DFT results

Task: estimate the r2SCAN result for RhPbLiF6 (P-31c).
Answer: electron DOS mass m_de 10 m0, CB effective density of states at 300 K 8.3e+20 cm^-3, E_CB2 − E_CB1 0.00 eV, hole mass 3.0 m0, hole DOS effective mass 4.6 m0 and valence-band effective DOS at 300 K 2.5e+20 cm^-3

Task: estimate the r2SCAN result for Hf2ScCaN4 (Imma).
Answer: absorptive part of the interband relative permittivity at 0.5 eV 0.99, absorptive part of the interband relative permittivity at 0.75 eV 0.29, absorptive part of the interband relative permittivity at 1 eV 0.16, absorptive part of the interband relative permittivity at 1.25 eV 1.7, absorptive part of the interband relative permittivity at 1.5 eV 0.80 and absorptive part of the interband relative permittivity at 2 eV 0.25

Q: What does r2SCAN give for Pd4MgSc2La (R-3m)?
A: The lanthanum 5d occupation number per atom is 2.1, the centroid of the occupied La 5d PDOS (E_F = 0) is -2.01 eV, the lanthanum 4f occupation number per atom is 0.2, the centroid of the occupied La 4f PDOS (E_F = 0) is -1.97 eV, the scandium 3d occupation number per atom is 1.7 and the centroid of the occupied Sc 3d PDOS (E_F = 0) is -2.39 eV.

Task: estimate the r2SCAN result for InNbO4 (indium orthoniobate) (Cc).
Answer: ΔE_f -2.45 eV atom⁻¹

Q: What does r²SCAN+rVV10 and r²SCAN give for HgNdCsSe3 (Cmcm)?
A: The mean energy of the longitudinal polar phonons is 20 meV.

Q: What does r2SCAN give for AuCs3Cl2 (I4/mmm)?
A: The theoretical density is 4.142 g/cc, the mean nearest-neighbour distance is 3.507 Å, the cell parameter a is 5.013 Å, the cell parameter along the c axis is 21.27 Å and the average distance from the Cl site to its 6 nearest neighbors is 3.535 Å.

Q: What does r²SCAN with HSE06 band edges give for H at an interstitial site (H_{i}) in titanium(IV) oxide-II (remark: further charges may be stable)?
A: The PL band width W(300 K) for hole capture by the 0 state is 0.58 eV.

Q: What does r2SCAN give for Sc3CBi (Cmmm)?
A: The average net Bader charge per Sc atom is 1.41 e, the average net Bader charge per C atom is -2.41 e and the average net Bader charge per Bi atom is -1.81 e.

Task: estimate the r2SCAN result for Mo6W5V (Immm).
Answer: vanadium 3d occupation number per atom 3.8, centroid of the occupied V 3d PDOS (E_F = 0) -1.98 eV, tungsten 5d occupation number per atom 4.8, centroid of the occupied W 5d PDOS (E_F = 0) -3.04 eV, molybdenum 4d occupation number per atom 5.3 and centroid of the occupied Mo 4d PDOS (E_F = 0) -2.92 eV

Task: estimate the r2SCAN result for CaIn2O2 (Cm).
Answer: theoretical density 5.66 g/cc, energy above the lowest-energy combination of other phases 118 meV atom⁻¹, cohesive energy of the solid 4.31 eV atom⁻¹ and density of states at the Fermi level 0.08 per eV per atom

Q: What does r2SCAN give for Pt2NbTa (Cmmm)?
A: The magnitude of e²qQ/h at the Nb site is 8.93 MHz and the highest NQR transition frequency for Nb is 1.48 MHz.

Task: estimate the HSE06 result for an O-site vacancy (VO) in wollastonite-type calcium metagermanate (site multiplicity 2, Wyckoff letter i, coordinates 0.26, 0.32, 0.27) (remark: further charges may be stable).
Answer: charge-state transition level (0/2+) referenced to the VBM 1.56 eV and charge-state transition level (0/2+) under the CBM 3.93 eV